Calculated properties

With r²SCAN, we obtain for GeO5PbTi (space group C2/c, no. 15) a volume of the conventional unit cell of 417.6 Å³ and a number of atoms in the cell of 32. Calculations on Fe3O8 (space group R-3m, no. 166) with r2SCAN+U yield a volume of the unit cell (hexagonal axes) of 357.4 Å³, a number of formula units Z of 3 and a volume per atom of 10.83 Å³. With r²SCAN, we obtain for intermetallic Hf5NbMn6 (space group Immm, no. 71) a volume of the conventional unit cell (24 atoms) of 425.8 Å³. Calculations on GeTiW (space group C2/m, no. 12) with GGA-PBEsol yield a volume of the unit cell (12 atoms) of 191.1 Å³ and a volume per atom of 15.93 Å³. Calculations on PdMn3B2 (space group Fmm2) with r2SCAN+rVV10 yield a cell volume V of 255.7 Å³ and a number of formula units Z of 4. Calculations on TaSiCSn (space group Pmm2) with GGA-PBEsol yield a cell volume of 66.48 Å³ and a number of formula units Z of 1. Calculations on SSe2Sn4Te (space group P4/mmm, no. 123) with r²SCAN yield a unit cell volume of 223.6 Å³ and a number of formula units Z of 1. With GGA-PBEsol, we obtain for AsB4N3 (space group P-43m, no. 215) a unit cell volume of 61.44 Å³ and a number of atoms in the cell of 8. Calculations on the calcium titanium nitride Ca5Ti2N10 (space group I4/mmm, no. 139) with r²SCAN yield a unit cell volume (34 atoms) of 459.7 Å³. With HSE03, we obtain for SrLiSn (space group P-6m2) a unit cell volume of 85.73 Å³, a number of formula units Z of 1 and a volume per atom of 28.58 Å³. With LDA, we obtain for intermetallic ZrCoNiZn (space group F-43m, no. 216) a unit-cell volume of 208.1 Å³ and a number of formula units Z of 4. Calculations on PdTeSe (space group P21/c) with r2SCAN+rVV10 yield a cell volume V of 271.9 Å³ and a number of atoms in the cell of 12. With r²SCAN, we obtain for the actinium cobalt vanadium oxide Ac2CoVO6 (space group C2/m, no. 12) a unit-cell volume (Z = 2) of 249.0 Å³. Calculations on the calcium magnesium cobalt oxide CaMg30CoO32 (space group P4/mmm, no. 123) with r2SCAN+U yield a cell volume of 605.4 Å³ and a number of formula units Z of 1. With rVV10, we obtain for C3H6Se (space group P21/c) a cell volume of 384.9 Å³ and a number of atoms in the cell of 40. Calculations on the manganese cobalt antimonide Mn4Co5Sb4 (space group I4/m, no. 87) with r²SCAN yield a unit cell volume of 454.2 Å³ and a number of formula units Z of 2. With optPBE-vdW, we obtain for ordered Ba0.75Sr0.25CuO2 (space group Cm, no. 8) a unit cell volume (32 atoms) of 526.8 Å³. With PET-MAD-S 1.6 (machine-learned potential), we obtain for ordered CaCd0.5Zn0.5Se2 (space group R3m, no. 160) a unit cell volume (hexagonal axes) of 730.6 Å³ and a number of atoms in the cell of 24. Calculations on Pb6Se5Te (space group P-3m1, no. 164) with PET-OMAD-S (machine-learned potential) yield a cell volume V of 350.7 Å³, a number of formula units Z of 1 and a volume per atom of 29.23 Å³. With SG4, we obtain for BeCdPb2Bi4 (space group I-4) a unit-cell volume (Z = 2) of 557.7 Å³. Calculations on the lanthanum tantalum nitride La3Ta2N6 (space group I4/mmm, no. 139) with PET-MAD-S 1.6 (machine-learned potential) yield a volume of the unit cell (Z = 2) of 333.8 Å³. With GGA-PBEsol, we obtain for RhSn2 (space group Fm-3m) a conventional cell volume (12 atoms) of 252.5 Å³. Calculations on the yttrium niobium oxide Y3NbO7 (space group Cmcm, no. 63) with MACE-MPA-0+D3(BJ) (machine-learned potential) yield a unit-cell volume of 582.8 Å³ and a number of formula units Z of 4. Calculations on ordered Rb0.25K0.75TaO3 (space group P4/mmm, no. 123) with r²SCAN yield a cell volume (20 atoms) of 256.8 Å³.